Simulation summary

BiSbTe3 (No. 11), temperature: 600, bands: hse06, carriers: electrons, doping: 19 by phonons at Γ and the response to a field (r2SCAN+rVV10) -> static dielectric constant ε_s (AMSET input) 90.2, effective polar optical phonon energy ħω_po 16 meV
Ba3(CO3)Cl4 (No. 62) by phonons at Γ and the response to a field (r2SCAN) -> static dielectric constant ε_s (AMSET input) 9.5, effective polar optical phonon energy ħω_po 26 meV